Calculations on La2AuZn4Al3 in P-4m2 with r²SCAN yield a plasma frequency of 4.59 eV, a Fermi velocity v_F (rms) of 6.73 ×10⁵ m/s, a λ × ρ_0 of 16.4 ×10⁻¹⁶ Ω m², a lowest Drude plasma frequency of 4.22 eV, a maximum plasma frequency of 4.76 eV and a ρλ product along the best axis of 14.7 ×10⁻¹⁶ Ω m².